Computed values

* amorphous Hf50Zr28La22 oxide: DFT (r2SCAN) (remark: a learned potential made the glass) static dielectric constant 20.189
* CsNa2LiF4 in Cmcm: DFT (r2SCAN) nearest neighbours (Li–F) 1.83 Å, nearest neighbours (Na–F) 2.28 Å, nearest neighbours (Cs–F) 2.97 Å
* Ba3RhAu in P21/m: DFT (r2SCAN) states at the Fermi level 0.82 per eV per atom
* ZrC2 in P6/mmm: hybrid DFT (HSE06) (remark: doubtful: it includes the strain energy of another functional's geometry) formation energy 0.78 eV/atom
* Ti3SnO8 in Immm, (011) surface, ending in 2 O over 2 Ti, from the bulk band edges: DFT (r2SCAN) surface electron affinity 5.59 eV
* W2TiC2Si in Amm2: DFT (r2SCAN) formation energy -0.16 eV/atom
* CsRbAgP in P21/m: r2SCAN+rVV10 energy above hull 2 meV/atom, cohesive energy 2.50 eV/atom, density 4.62 g/cm³
* PdPtAu6 in P4/mmm: DFT (r2SCAN) unscreened plasma energy of free electrons 6.97 eV, lowest plasmon 23.72 eV, plasmonic quality −ε1/ε2 at 633 nm 0.50, sunlight absorbed by an opaque piece 34 %, daylight through a 10 nm film 31 %, width of hyperbolic range 0.00 eV
* MoN4 in P312: DFT (r2SCAN) density 3.53 g/cm³, energy above competing phases 432 meV/atom, cohesive energy 4.80 eV/atom, states at Fermi level 0.24 per eV per atom
* AlBiO4 in Cmmm: HISS+SOC theoretical band gap 2.41 eV
* PuMoB4 in Pbam, (100) slab, B (out of PuMoB2) termination above B, PuMoB (out of PuMoB2) and B: DFT (r2SCAN) outer atoms move out from slab middle (B) -0.33 Å
* Sr2NiRhO6 in I4/m: r2SCAN+U vibrational free energy (50 K) 57 meV/atom, vibrational free energy (100 K) 55 meV/atom, vibrational free energy (200 K) 44 meV/atom, vibrational free energy (298 K) 24 meV/atom, vibrational free energy (600 K) -73 meV/atom, vibrational free energy (1000 K) -259 meV/atom
* KYTeS in R3m: hybrid DFT (HSE06) theoretical least direct gap 2.94 eV, theoretical band gap with spin-orbit coupling 1.73 eV, theoretical least direct gap with spin-orbit coupling 2.86 eV
* Zr3Ti5Re in P1, (100) slab: DFT (r2SCAN) surface energy 1.76 J/m2
* AlSF in Amm2: RPA@r2SCAN formation energy -2.05 eV/atom
* AuInS2 in R-3m, at 300 K: DFT (r2SCAN) frequency below which heat is carried (50%) 36 cm-1, frequency below which heat is carried (90%) 105 cm-1